NbNO5 [P4/nmm] was studied in PET-MAD-S 1.6 (machine-learned potential), where its unit cell volume (14 atoms) equals 149.4 Å³ and its volume per atom equals 10.67 Å³.

Within DFT-r2SCAN, BaCu₂Te₂ [Pnma] is found to have a unit cell volume (20 atoms) of 518.6 Å³.

BP [R3m] was studied in DFT (LDA), where its unit cell volume (hexagonal axes, Z = 3) equals 92.26 Å³.

BaLuCu2Ge2 [P-3m1] was studied in DFT-PBEsol, where its unit cell volume (6 atoms) equals 125.2 Å³.

ZnScGaO₄ [P2/m] was studied in DFT-r2SCAN, where its unit cell volume (14 atoms) equals 158.3 Å³.

In5AlN4P2 [R3] was studied in PET-OMAD-S (machine-learned potential), where its unit cell volume (hexagonal axes) equals 629.1 Å³ and its number of formula units Z equals 3.

NiAg [R3̄m] was studied in DFT-PBE, where its unit cell volume (hexagonal axes, Z = 3) equals 86.04 Å³.

Within DFT-r2SCAN, La₄Co₂Zn₂BC [I4/mmm] is found to have a unit cell volume (Z = 2) of 431.0 Å³.

Within r2SCAN+rVV10, Pb₃Se₄ [P2] is found to have a unit cell volume of 604.6 Å³, a number of formula units Z of 3 and a volume per atom of 28.79 Å³.

Within DFT-PBEsol, K₅AgO₂Te [P4/mmm] is found to have a unit cell volume of 264.0 Å³ and a number of formula units Z of 1.

Within DFT-PBEsol, Li₅AgSe₄ [C2/m] is found to have a unit cell volume (Z = 2) of 435.6 Å³.

Within PET-OMat-S (machine-learned potential), B1 NaH is found to have a unit cell volume (Z = 4) of 112.8 Å³.

Within PET-OMat-S (machine-learned potential), Ga₄SbAs₃ [P4̄3m] is found to have a unit cell volume of 202.8 Å³ and a number of formula units Z of 1.

Within DFT-r2SCAN, In₂SbAs [P4̄m2] is found to have a unit cell volume (4 atoms) of 127.2 Å³.

Within rSCAN, TiP-type ZrAs [P6₃/mmc] is found to have a unit cell volume of 163.3 Å³ and a number of formula units Z of 4.

NaLiTa2O6 [R3] was studied in MACE-MPA-0 (machine-learned potential), where its unit cell volume (hexagonal axes) equals 351.5 Å³, its number of formula units Z equals 3 and its volume per atom equals 11.72 Å³.

Mg7Zn3Ni5O15 [P1] was studied in r2SCANh, where its unit cell volume (60 atoms) equals 552.6 Å³.

WCrO6 [Pm] was studied in r2SCAN+rVV10, where its unit cell volume equals 114.5 Å³ and its number of atoms in the cell equals 8.

Zr5Se [C2/m] was studied in DFT-r2SCAN, where its unit cell volume (Z = 2) equals 260.0 Å³.

Within PBE+D3(BJ), In₂SeS [P3̄m1] is found to have a unit cell volume of 223.1 Å³ and a number of formula units Z of 2.

Within r2SCAN+rVV10, PSeS₃ [P2₁/c] is found to have a unit cell volume (Z = 4) of 519.2 Å³.

C30H22Br8Cd2N4O12 [P-1] was studied in r2SCAN+rVV10, where its unit cell volume (Z = 1) equals 945.4 Å³.

Within DFT-r2SCAN, Ga₅N₄P [I4̄m2] is found to have a unit cell volume (Z = 2) of 258.5 Å³.

SrZn₂O₃ [Pmn2₁] was studied in DFT-r2SCAN, where its unit cell volume (12 atoms) equals 165.5 Å³.